DFT results

crystal & space group & theory & remark & magnetic moment [μB per formula unit] \\
\hline
BiSiTe3 & P-31m, #162 & HSE06+D3 & - & 0.00 \\
Al3CoNb2 & Cmmm, #65 & PBEsol & another spin order may be lower & 0.57 \\
Fe3Cr2SbP6O24 & P1, #1 & r²SCAN+U & - & 5.00 \\
MnMgTe2 & Pnnm, #58 & r²SCAN+rVV10 & - & 0.00 \\
half-Heusler RuMnSb & - & r2SCAN & - & 0.00 \\
HfMnLiSe4 & Imma, #74 & r2SCAN & - & 0.00 \\
BiAsO2S & P2_1/c, #14 & r²SCAN+D4 & - & 0.00 \\
CdI2-type titanium dichloride & - & PBEsol & - & 0.00 \\
CuIn15Te8S16 & Cm & HSEsol & - & 2.0 \\
CrMn2Cl6 & C2/m, #12 & r²SCAN+U+rVV10 & - & 6.00 \\
MnCo2NiC2 & C222 & PBE & another spin order may be lower & 1.67 \\
Ti2NiCoO6 & R3, #146 & revPBE & other calculations of this phase find no net moment & 5.0 \\
CrAlPt2O8 & Immm, #71 & r2SCAN & - & 1.21 \\
AgMn4C2As & P-6m2, #187 & PBEsol+SOC & another spin order may be lower & 8.49 \\
CoNi3La8O16 & Pmma, #51 & r²SCAN+U & - & 0.00 \\
HfCoLa2O6 & Fm-3m, #225 & PBE & not the ground state; doubtful: the run may have ended in a false, metastable or unconverged electronic or spin state & 2.99 \\
FeCs3Cl5 & Cmcm, #63 & r²SCAN+U & - & 0.00 \\
Cd2BaP2 & P-3m1, #164 & r2SCAN & - & 0.00 \\
MnOCl2 & Immm, #71 & r²SCAN+rVV10 & - & 0.00 \\
LaLi2As & Cmcm, #63 & r2SCAN & - & 0.45 \\
Pd6Ti5Zr & Cmmm, #65 & r2SCAN & - & 0.21 \\
Ga3InSe5 & P1, #1 & r²SCAN+rVV10 & - & 0.00 \\
MgGa2 & Cmmm & r2SCAN & - & 0.00 \\
AlRhSr & P-62m, #189 & r2SCAN & - & 0.00 \\
CdCl2-type nickel(II) chloride & - & revTPSS & it relaxed far from the starting structure & 2.00 \\
AgAu3Ti2 & P4mm, #99 & PBEsol & another spin order may be lower & 0.65 \\
Sm2BaO4 & Cmcm, #63 & r2SCAN & 4f moments left out & 0.00 \\
La3Co4Sn4 & I-43m & r2SCAN & - & 0.00 \\
Y2InTe4 & R-3m & optB86b-vdW & - & 0.00 \\
AgBi2TaS6 & Pmc21 & r²SCAN+rVV10 & - & 0.00 \\
Mo2V2S4Te3Se & Pm, #6 & vdW-DF-cx & another spin order may be lower & 1.49 \\
Ga5Ru4Ti & Cmmm, #65 & r2SCAN & - & 0.00 \\